Calculated properties

Formula  Symmetry  Functional  Result
NaLiBr2  I-42d  r2SCAN+rVV10  cell volume 459.5 Å³; number of formula units Z 4
VRu2Ga  Fm-3m  MS-PBEl  cell volume (16 atoms) 213.9 Å³; volume per atom 13.37 Å³
GaVO4 (gallium orthovanadate)  P2/c  BEEF-vdW  volume of the conventional unit cell 121.1 Å³; number of atoms in the cell 12
Co2TaSi3  P-4m2  DFT-HSE06  volume of the unit cell 82.15 Å³; number of atoms in the cell 6
TaTiNb4Si4  P4/m  DFT-r2SCAN  cell volume 156.5 Å³; number of formula units Z 1
CuFeCrTe4  P4122  DFT-r2SCAN  conventional cell volume (28 atoms) 688.5 Å³
BaMn(PO4)ClF  P21/c  r2SCAN+U  unit cell volume (Z = 4) 535.7 Å³
TiWAg3Al3  Pmmm  EAM (force field)  cell volume 137.5 Å³; number of formula units Z 1
MoSi2-type AlAu2  -  r2SCAN+SOC  unit-cell volume (6 atoms) 97.64 Å³; volume per atom 16.27 Å³
BaAgGa3  I4mm  DFT-PBEsol  cell volume V (10 atoms) 223.8 Å³
ordered Ta4CoSi0.5Ge0.5  P422  DFT-PBEsol  cell volume V (12 atoms) 187.5 Å³
SnPb3Se4  Cmmm  GFN1-xTB (tight binding)  unit cell volume (16 atoms) 399.0 Å³